[r²SCAN] Y6CuAu5 (Cmmm): absorption cross section per particle volume (C_abs/V) for a small sphere immersed in water, 400 to 700 nm = 30 μm²/μm³, absorption cross section per particle volume (C_abs/V) for a small sphere immersed in water, 700 to 1350 nm = 6.4 μm²/μm³
[r2SCAN with HSE06 band edges] scheelite-type barium molybdate(VI) (I41/a), vanadium on the molybdenum site: (+2/+1) CTL above the VBM = 0.92 eV, (+2/+1) CTL below the CBM = 4.66 eV, (0/-1) CTL above the VBM = 1.95 eV, (0/-1) CTL below the CBM = 3.63 eV